Simulation summary

1. CTe3O in Cm: rev-vdW-DF2 cell volume 445.0 Å³, number of atoms in the cell 20, volume per atom 22.25 Å³
2. Pd3Nb2S8 in P-3m1: r2SCAN+rVV10 cell volume (Z = 1) 310.5 Å³
3. Sr2Al2O5 in P4/mmm: DFT-PBEsol cell volume 107.1 Å³, number of atoms in the cell 9
4. TiNb3S4Se4 in P3m1: rVV10 cell volume 259.0 Å³, number of atoms in the cell 12, volume per atom 21.58 Å³
5. ZrNiCu in I4mm: DFT-HSE06 cell volume 89.06 Å³, number of atoms in the cell 6
6. cubic Laves phase NbBe2: DFT-r2SCAN cell volume (24 atoms) 278.6 Å³
7. HfTi3Si4 in Pmmm: DFT-PBE cell volume 123.3 Å³, number of formula units Z 1
8. Ga5N3As2 in R3m: r2SCAN+D3(BJ)-ATM cell volume (hexagonal axes) 459.6 Å³, number of atoms in the cell 30, volume per atom 15.32 Å³
9. Tl2TeCl6 in Fm-3m: DFT-PBEsol cell volume (Z = 4) 1009 Å³
10. Mo2Fe2N in P4/mmm: DFT-PBEsol cell volume (5 atoms) 56.54 Å³, volume per atom 11.31 Å³
11. MgFeC2O6 in R-3: BLYP cell volume (hexagonal axes, Z = 3) 301.3 Å³
12. CaGa in Cmcm: PBE+D3(BJ) cell volume 197.9 Å³, number of formula units Z 4